Computed values

half-Heusler BiHfRh was studied in PET-OMat-S (machine-learned potential), where its unit-cell volume equals 264.8 Å³ and its number of atoms in the cell equals 12. cubic S2Zr (Fd-3m) was studied in PET-OMAD-S (machine-learned potential), where its unit-cell volume (48 atoms) equals 1083 Å³ and its volume per atom equals 22.57 Å³. rhombohedral ErSe2Tl (R-3m) was studied in PET-OMat-S (machine-learned potential), where its unit-cell volume (hexagonal axes, Z = 3) equals 348.7 Å³. Within GGA-PBEsol, AuInSe2 (P3m1) is found to have a unit-cell volume of 110.1 Å³ and a number of formula units Z of 1. Nb4SiCN2 (Pmm2) was studied in rMS-RPBEl, where its unit-cell volume equals 100.3 Å³ and its number of formula units Z equals 1. monoclinic HfSSe (C2/m) was studied in PBE+D3(BJ), where its unit-cell volume equals 276.3 Å³ and its number of formula units Z equals 4. Within GGA-PBE, cubic Ir2LiTm (Fm-3m) is found to have a unit-cell volume (16 atoms) of 260.0 Å³ and a volume per atom of 16.25 Å³. Within r2SCAN+rVV10, cubic Ba12Ga3O4 (Im-3) is found to have a unit-cell volume of 1269 Å³, a number of atoms in the cell of 38 and a volume per atom of 33.39 Å³. Ge4S6SeTe (R3m) was studied in r²SCAN, where its unit-cell volume (hexagonal axes) equals 764.0 Å³ and its number of formula units Z equals 3. hexagonal CaSb (P63/mmc) was studied in GGA-PBEsol, where its unit-cell volume (4 atoms) equals 125.9 Å³ and its volume per atom equals 31.47 Å³. Within GGA-PBEsol, tetragonal PScZr (P4/nmm) is found to have a unit-cell volume of 110.4 Å³ and a number of atoms in the cell of 6. Na3HPo (Pm-3m) was studied in r²SCAN, where its unit-cell volume (Z = 1) equals 111.3 Å³.